Computed values

AuIrS2 (P63/mmc) | r²SCAN + spin-orbit coupling | valence-band spin splitting: 0.00 meV | valence-band linear Rashba/Dresselhaus spin-splitting coefficient: 0.00 eV Å | conduction-electron spin splitting: 0.00 meV | spin-splitting coefficient α for conduction electrons: 0.00 eV Å
ordered Hf0.25Zr0.75O2 (P1), aluminum-for-zirconium substitution, 1a site at x = 0.53, y = 1.0, z = 0.5, growth conditions giving the lowest defect formation energy | r²SCAN with HSE06 band edges | defect formation energy of the +1 charge state for EF at the valence band edge: 1.34 eV | defect formation energy of the 0 charge state for EF at the valence band edge: 2.66 eV | defect formation energy of the -1 charge state for EF at the valence band edge: 3.80 eV
Bi3Se4(0001) (R-3m)/Ba2TiSi2O8(100) (P4bm) contact | r²SCAN+rVV10 with HSE06 band edges (remark: this method failed a lab check: a barrier's change between two metals on one substrate) | Schottky barrier Φn: 1.44 eV | Schottky barrier Φp: 4.42 eV
Ba3BiO3Cl3 (Pnma), temperature: 300 K | r²SCAN+rVV10 | median speed of heat-carrying phonons along the lowest-κ direction: 0.97 km s⁻¹ | median relaxation time τ of the heat carriers in the most thermally resistive direction: 12 ps
BaSrPdSi3 (Fmmm) | r2SCAN | DOS at the Fermi level: 0.51 per eV per atom
Zr6PdN (P-1) | r2SCAN | interband imaginary permittivity ε″ at 0.5 eV: 76 | interband imaginary permittivity ε″ at 0.75 eV: 48 | interband imaginary permittivity ε″ at 1 eV: 38 | interband imaginary permittivity ε″ at 1.25 eV: 32 | interband imaginary permittivity ε″ at 1.5 eV: 27 | interband imaginary permittivity ε″ at 2 eV: 22
low-BaSi2O5 | HSE06 | calculated direct band gap: 6.77 eV | bandgap calculated with spin–orbit coupling (SOC): 6.60 eV
MgHg2Se2Te (Cmc21) | r2SCAN (remark: without LO-TO splitting) | highest Γ-point phonon frequency: 280 cm-1